InS (indium sulfide) (Pnnm, No. 58)
functional: MPB, on r²SCAN with the gap of HSE06
lower wavelength bound of a waveguide's anomalous-dispersion regime: 821 nm

Na2Pr4O2Cl9 (P21/m, No. 11)
functional: r²SCAN
mean on-site interatomic force constant (IFC) for Na: 26 N/m
mean on-site interatomic force constant (IFC) for Pr: 162 N/m
mean on-site interatomic force constant (IFC) for O: 155 N/m
mean on-site interatomic force constant (IFC) for Cl: 55 N/m

Sr5As4 (strontium arsenide) (Cmce, No. 64), absolute temperature 300 K
functional: r²SCAN+rVV10
50% thermal conductivity accumulation frequency at 100 nm grain size: 50 cm^-1
90% thermal conductivity accumulation frequency at 100 nm grain size: 125 cm^-1

urusovite (CuAlO(AsO4)), absolute temperature 600 K
functional: r²SCAN
cubic anharmonicity of the forces at classical thermal amplitudes as a percentage of the harmonic term: 21
four-phonon share of heat-carrying phonon scattering in per cent: 20
coherences' conductivity κ_C as a percentage of total lattice thermal conductivity: 19

NaClF2 (R-3m, No. 166)
functional: DD-RSH-CAM
calculated min. direct gap: 7.798 eV

Lu2Si2O7 (C2/m), Al on Si's site
functional: r²SCAN with HSE06 band edges
PL band width W(300 K) for electron capture by the 0 state: 0.61 eV

VFe2ZnN (P4/mmm)
functional: PBEsol+DMFT
remark: not the ground state
max. long-lived d moment (PM state): 1.292 Bohr magnetons
largest instantaneous d-shell moment m_inst: 2.124 Bohr magnetons
quasiparticle mass enhancement factor m*/m_b: 2.887

LiBiNpS4 (lithium bismuth neptunium sulfide) (Imma, No. 74)
functional: HSE
calculated direct gap E_g^dir: 1.78 eV